a-Zr<sub>0.5</sub>La<sub>0.38</sub>Si<sub>0.12</sub>O<sub>1.81</sub>; r²SCAN+rVV10 (remark: a learned potential made the glass); mean Born charge (La) 4.21 e; mean Born charge (O) -2.49 e; mean Born charge (Si) 3.39 e; mean Born charge (Zr) 4.97 e
amorphous Si78Zr22 oxynitride with 55% N; r²SCAN+rVV10 (remark: a learned potential made the glass); mean Born charge (N) -2.46 e; mean Born charge (O) -2.07 e; mean Born charge (Si) 3.33 e; mean Born charge (Zr) 4.54 e
a-Hf<sub>0.85</sub>Si<sub>0.1</sub>Al<sub>0.05</sub>O<sub>1.98</sub>; r²SCAN+rVV10 (remark: a learned potential made the glass); mean Born charge (Al) 3.09 e; mean Born charge (Hf) 4.95 e; mean Born charge (O) -2.39 e; mean Born charge (Si) 3.59 e
a-Si<sub>0.48</sub>B<sub>0.3</sub>Al<sub>0.14</sub>Sr<sub>0.08</sub>O<sub>1.7</sub>; r²SCAN+rVV10 (remark: a learned potential made the glass); mean Born charge (Al) 2.68 e; mean Born charge (B) 2.20 e; mean Born charge (O) -1.61 e; mean Born charge (Si) 3.18 e; mean Born charge (Sr) 2.39 e
amorphous silicon boron oxynitride (B/(Si+B) = 0.24, N/(N+O) = 0.5); r²SCAN+rVV10 (remark: a learned potential made the glass); mean Born charge (B) 2.10 e; mean Born charge (N) -2.15 e; mean Born charge (O) -1.83 e; mean Born charge (Si) 3.28 e
a-Si<sub>0.65</sub>Na<sub>0.3</sub>B<sub>0.05</sub>O<sub>1.53</sub>; r²SCAN+rVV10 (remark: a learned potential made the glass); mean Born charge (B) 2.08 e; mean Born charge (Na) 1.07 e; mean Born charge (O) -1.61 e; mean Born charge (Si) 3.12 e
a-Si<sub>0.5</sub>La<sub>0.4</sub>B<sub>0.1</sub>O<sub>1.75</sub>; r²SCAN+rVV10 (remark: a learned potential made the glass); mean Born charge (B) 2.17 e; mean Born charge (La) 4.01 e; mean Born charge (O) -1.96 e; mean Born charge (Si) 3.23 e
a-Sn<sub>0.43</sub>Ga<sub>0.37</sub>Al<sub>0.13</sub>Zn<sub>0.07</sub>O<sub>1.68</sub>; r²SCAN+rVV10 (remark: a learned potential made the glass); mean Born charge (Al) 2.85 e; mean Born charge (Ga) 3.02 e; mean Born charge (O) -2.01 e; mean Born charge (Sn) 4.02 e; mean Born charge (Zn) 2.22 e
a-Si–N (54 at.% Si and 46 at.% N, 2.782 g/cc); r²SCAN+rVV10 (remark: a learned potential made the glass); mean Born charge (N) -2.85 e; mean Born charge (Si) 2.43 e
a-Ge<sub>0.21</sub>Se<sub>0.79</sub>; r²SCAN+rVV10 (remark: a learned potential made the glass); mean Born charge (Ge) 2.36 e; mean Born charge (Se) -0.63 e
amorphous silicon boron calcium oxynitride (B/(Si+B+Ca) = 0.28, Ca/(Si+B+Ca) = 0.1, N/(N+O) = 0.58); r²SCAN+rVV10 (remark: a learned potential made the glass); mean Born charge (B) 2.03 e; mean Born charge (Ca) 2.43 e; mean Born charge (N) -2.17 e; mean Born charge (O) -1.87 e; mean Born charge (Si) 3.19 e